[DFT-r2SCAN] Na2CrMnO4 (C2/c, monoclinic): total magnetic moment = 0.00 μB per formula unit
[r2SCAN+rVV10] MgBeTe2 (I-42d): net magnetic moment = 0.00 μB per formula unit
[r2SCANh] MgCdSn (F-43m): net moment per formula unit = 0.00 μB
[r2SCANh] BaNbO2N (Pmc21, orthorhombic): total magnetic moment = 0.00 μB per formula unit
[DFT-r2SCAN] Rb6MgBr8 (Fm-3m): total spin moment = 0.00 μB/formula unit
[r2SCAN+U] Sr3Mn2Re2O12 (P21, monoclinic): net magnetic moment per formula unit = 0.00 μB
[DFT-r2SCAN] Be2GaAl5Si2N10 (P21, monoclinic): total magnetic moment = 0.00 μB per formula unit
[DFT-r2SCAN] TiNiP (Pnma, orthorhombic): total magnetic moment = 0.00 μB/formula unit
[DFT-r2SCAN] La2YZr2Si4 (Pc): total magnetic moment = 2.02 μB per formula unit
[HSEsol] rhombohedral AgBiSe2 (R-3m): total spin moment = 0.00 μB per formula unit
[DFT-HSE06] Ni3Al (trinickel aluminide) (P63/mmc, hexagonal) (remark: other calculations of this phase find no net moment): net magnetic moment = 1.40 μB/formula unit
[r2SCAN+rVV10] HgSbSe (R-3m): total spin moment per formula unit = 0.00 μB
[r2SCAN+rVV10] Ag3TeS (P-1): total spin moment = 0.00 μB/formula unit
[DFT-r2SCAN] La3Hg (P63/mmc, hexagonal) (remark: the magnetic order is undecided): net magnetic moment = 0.65 μB per formula unit
[DFT (LDA)] Mn2ZnAs2 (P-3m1, trigonal) (remark: it relaxed far from the starting structure; in its own antiferromagnetic order): magnetic moment = 0.00 μB per formula unit
[DFT-HSE06] Hf4NbVSe6Te6 (P1, triclinic) (remark: another spin order may be lower): total magnetic moment = 2.17 μB/formula unit